{"compound": "LaY2MgN", "space_group": "P4/mmm", "method": "r2SCAN", "shear modulus G [GPa]": 45.2, "elastic modulus (E) [GPa]": 111, "Poisson's ratio ν": 0.23, "density [g cm⁻³]": 4.76, "bulk modulus [GPa]": 68.3, "Ranganathan–Ostoja-Starzewski anisotropy index": 0.15}
{"compound": "CsCo(SO4)2", "space_group": "P-1, triclinic", "method": "r2SCAN+U", "shear modulus G [GPa]": 21.5, "elastic modulus (E) [GPa]": 52.2, "Poisson's ratio ν": 0.21, "density [g cm⁻³]": 3.52, "bulk modulus [GPa]": 29.1, "Ranganathan–Ostoja-Starzewski anisotropy index": 0.86}
{"compound": "Zr9Al4O3", "space_group": "P63/mmc, hexagonal", "method": "r2SCAN", "shear modulus G [GPa]": 78.6, "elastic modulus (E) [GPa]": 198, "Poisson's ratio ν": 0.26, "density [g cm⁻³]": 5.99, "bulk modulus [GPa]": 139, "Ranganathan–Ostoja-Starzewski anisotropy index": 0.12}
{"compound": "Sr2Ir2InSi", "space_group": "P4mm, tetragonal", "method": "r2SCAN", "shear modulus G [GPa]": 37.9, "elastic modulus (E) [GPa]": 91.7, "Poisson's ratio ν": 0.21, "density [g cm⁻³]": 7.99, "bulk modulus [GPa]": 44.3, "Ranganathan–Ostoja-Starzewski anisotropy index": 1.5}